Calculated properties

formula, space group, case, functional, result
Sr₃Cu₂Mo₄O₁₆, P-1, -, DFT-HSE06, calculated energy band gap 2.64 eV
In₃₂As₃₂F, P-43m, no spin, DFT-r2SCAN, theoretical density 6.80 g/cm3; atomization energy per atom 2.77 eV atom⁻¹; DOS at the Fermi level 0.642 per eV per atom
Ti₃Mn₄Si₄, Immm, -, DFT-r2SCAN, enthalpy of formation -0.52 eV atom⁻¹
BaPd₂Al₅, Immm, -, DFT-r2SCAN, NN Pd–Al separation 2.38 angstrom; NN Ba–Pd separation 3.47 angstrom